Calculated properties

Ni$_3$B$_7$O$_{13}$I [F-43c]; r2SCAN+U; elastic stiffness constant C$_{11}$ 342 GPa; elastic stiffness constant C$_{12}$ 86.1 GPa; elastic stiffness constant C$_{44}$ 84.5 GPa
ZnGa$_2$Se$_2$S$_2$ [C2]; r2SCAN; elastic stiffness constant C$_{11}$ 103 GPa; elastic stiffness constant C$_{12}$ 37.5 GPa; elastic stiffness constant C$_{13}$ 11.2 GPa; elastic stiffness constant C$_{22}$ 74.5 GPa; elastic stiffness constant C$_{23}$ 36.5 GPa; elastic stiffness constant C$_{33}$ 85.6 GPa